r²SCAN+rVV10 gives GaZrBr7 (Pc) an energy above hull of 29 meV/atom, a cohesive energy of 3.41 eV/atom and a density of 3.73 g/cm³. r²SCAN+rVV10 gives tetragonal CsRbGeI4 (I4mm) an energy above hull of 26 meV/atom, a cohesive energy of 2.77 eV/atom, a density of 4.22 g/cm³ and a formation energy with spin-orbit coupling of -1.116 eV/atom. r²SCAN+rVV10 gives tetragonal BaCdSbH (P4/nmm) an energy above hull of 45 meV/atom, a cohesive energy of 2.90 eV/atom, a density of 6.19 g/cm³ and a formation energy with spin-orbit coupling of -0.728 eV/atom. r²SCAN+rVV10 predicts that hexagonal AuF3 (P6122) has an energy above hull of 0.0 meV/atom, a cohesive energy of 2.77 eV/atom, a density of 7.11 g/cm³ and a formation energy with spin-orbit coupling of -1.179 eV/atom. Experiment gives it a density of 6.75 g/cm³ (293 K) and a formation enthalpy of -86.9 kcal/mol (single crystal, 298 K).